Calculated properties

| crystal | symmetry | functional | Re(ε) at 633 nm | imaginary part of the dielectric function at 633 nm |
|---|---|---|---|---|
| ScAuGe | P63mc | r2SCAN meta-GGA | 16 | 24 |
| ZrTaCo2Ir2Zn2 | P-4m2 | r2SCAN meta-GGA | 11 | 18 |
| Fe2Ga3 | P-3m1 | r2SCAN meta-GGA | 3.2 | 20 |
| IrCuGa | P-6m2 | r2SCAN meta-GGA | -5.9 | 13 |
| La2Cu5Zn12 | R-3m | r2SCAN meta-GGA | -7.5 | 17 |
| Ag7In2Sn2 | C2/m | r2SCAN meta-GGA | -19 | 20 |
| SrRhBN | P4/nmm | r2SCAN meta-GGA | 2.5 | 8.5 |
| BaRhZn3 | Imma | r2SCAN meta-GGA | 3.7 | 13 |
| La3IrC4 | C2/m | r2SCAN meta-GGA | -1.5 | 9.3 |
| MnPtCuZn | F-43m | r2SCAN meta-GGA | -3.2 | 22 |
| Ca2Cu3Al2 | C2/m | r2SCAN meta-GGA | -7.1 | 11 |
| NiIrO4 | Cmmm | r2SCAN+U | 5.5 | 13 |
| La3ScGe2 | Immm | r2SCAN meta-GGA | 1.5 | 18 |
| CaYPd4 | F-43m | r2SCAN meta-GGA | -4.6 | 18 |
| YNiZn11 | C2/m | r2SCAN meta-GGA | -3.4 | 21 |
| W2Ru5ZnB2 | P4/mbm | r2SCAN meta-GGA | 8.9 | 27 |
| Ba2PtSbN | P4/mmm | r2SCAN+rVV10 | 3.7 | 4.7 |
| SrCuGe | P-6m2 | r2SCAN meta-GGA | -6.5 | 9.2 |
| Sc2NiCu | P4/mmm | r2SCAN meta-GGA | -0.64 | 6.0 |
| LaCuAu | P-6m2 | r2SCAN meta-GGA | -10 | 6.7 |
| La3InB | Pm-3m | r2SCAN meta-GGA | -1.5 | 20 |
| SrPtGe2Si | I4mm | r2SCAN meta-GGA | -2.5 | 14 |
| Sc6NiSn2 | P-62m | r2SCAN meta-GGA | 3.4 | 10 |
| Pd4Au3Al2 | C2/m | r2SCAN meta-GGA | -7.9 | 13 |